First-principles data

When orthorhombic Ag<sub>7</sub>Zn<sub>2</sub>GaSn<sub>2</sub> (space group Cmmm) is calculated with DFT-r2SCAN, the ħω_p (intraband, unscreened) is 6.74 eV, the lowest of the three principal unscreened plasma energies is 6.02 eV, the lowest bulk plasmon energy is 10.23 eV, the −ε<sub>1</sub>/ε<sub>2</sub> at 633 nm is 1.3, the solar absorptance α<sub>s</sub> (opaque) is 21 % and the luminous transmittance T<sub>lum</sub> for a 10 nm thin film is 26 %.
When triclinic C<sub>13</sub>H<sub>10</sub>BrClN<sub>2</sub>PdS (space group P-1) is calculated with r2SCAN+rVV10, the minimum hydrogen–carbon bond distance d<sub>min</sub> is 1.08 Å, the N–N nearest-neighbor distance is 1.28 Å, the minimum nitrogen–carbon bond distance d<sub>min</sub> is 1.37 Å, the C–C nearest-neighbor distance is 1.38 Å, the minimum carbon–chlorine bond distance d<sub>min</sub> is 1.73 Å and the minimum carbon–sulfur bond distance d<sub>min</sub> is 1.78 Å.
When hexagonal YNi<sub>6</sub>Si<sub>4</sub> (space group P-6m2) is calculated with DFT-r2SCAN (remark: metallic, and in good metals electrons carry most of the heat), the κ<sub>e</sub> (Wiedemann–Franz, 300 K) is 30 W/mK, the Pugh ratio (K/G) is 2.31, the v<sub>l</sub> is 6.62 km/s, the S-wave velocity V<sub>S</sub> is 3.47 km/s, the Debye velocity is 3.88 km/s, the Debye temperature is 498 K and the minimum lattice thermal conductivity κ<sub>min</sub> is 1.4 W/mK.
When tetragonal SrCaMg<sub>4</sub>In<sub>2</sub>O<sub>2</sub> (space group P4/mmm) (m/n superlattice, m = 1, n = 1) is calculated with DFT-PBEsol, the average volume per atom is 19.3 Å³/atom.
When tetragonal Ba<sub>3</sub>SrAm<sub>2</sub>Ir<sub>2</sub>O<sub>12</sub> (space group P-4) is calculated with DFT-r2SCAN, the formation enthalpy is -2.47 eV per atom.
When LaYZnIn (space group F-43m) is calculated with DFT-r2SCAN, the average volume per atom is 27.0 Å³/atom.
We ran DFT-r2SCAN on Au5Zn5Al (space group P-1) and found that its Au-5d N(E<sub>F</sub>) per eV per Au atom is 0.057, its Zn-3d N(E<sub>F</sub>) per eV per Zn atom is 0.005 and its Al-3p N(E<sub>F</sub>) per eV per Al atom is 0.34.
When triclinic Cs<sub>2</sub>MoO<sub>3</sub>(O<sub>2</sub>) (space group P1) is calculated with DFT-r2SCAN, the ρ is 4.31 g/cm^3, the ΔE vs. competing phases is 115 meV atom⁻¹ and the cohesion energy is 4.53 eV per atom.
We ran DFT-r2SCAN on K2AcRu2O7 (space group I4/mmm) and found that its minimum ruthenium–oxygen bond distance d<sub>min</sub> is 1.82 Å, its minimum actinium–oxygen bond distance d<sub>min</sub> is 2.70 Å and its minimum potassium–oxygen bond distance d<sub>min</sub> is 2.72 Å.
When monoclinic SrRhPdBi<sub>2</sub>(001) (space group P2<sub>1</sub>/m) (Sr termination above Bi) is calculated with r2SCAN+rVV10, the work function is 2.20 eV.
We ran DFT-r2SCAN on monoclinic SrRh<sub>2</sub>(SeO<sub>3</sub>)<sub>4</sub> (space group P2/m) (600 K) and found that its cutoff frequency for 50% of the phonon heat transport in 100 nm grains is 68 1/cm and its cutoff frequency for 90% of the phonon heat transport in 100 nm grains is 236 1/cm.
When CrRh4AuGa2 (space group P4/mmm) is calculated with DFT-r2SCAN, the principal EFG component V<sub>zz</sub> at the Cr site is -1.23 ×10²¹ V/m², the EFG asymmetry (Cr) is 0.00, the absolute value of the nuclear quadrupole coupling constant of chromium is 4.46 MHz, the highest NQR transition frequency for Cr is 2.23 MHz, the principal EFG component V<sub>zz</sub> at the Rh site is -5.44 ×10²¹ V/m² and the EFG asymmetry (Rh) is 0.18.
We ran DFT-r2SCAN on monoclinic Cs<sub>13</sub>NaMgGe<sub>16</sub>(102) (space group P2<sub>1</sub>/c) and found that its surface formation energy is 0.24 J/m².
We ran r2SCAN+rVV10 on an YB<sub>4</sub>(100)/ZrSi(001) stack and found that its work of separation is 2.48 J/m², its minimum atom–atom distance between film and substrate is 1.99 Å and its Φ(YB<sub>4</sub>) − Φ(ZrSi) is 0.14 eV.
When a Cu<sub>2</sub>SnTe<sub>3</sub>(010)/Ba<sub>2</sub>BiSbO<sub>6</sub>(10-14) stack is calculated with r2SCAN+rVV10, the minimum atom–atom distance between film and substrate is 2.00 Å and the potential step due to the interface dipole is 0.684 eV.
We ran r2SCAN+rVV10 on a Bi<sub>4</sub>Ge<sub>3</sub>O<sub>12</sub>(100)/Rb<sub>2</sub>TeCl<sub>6</sub>(100) stack and found that its minimum atom–atom distance between film and substrate is 2.00 Å.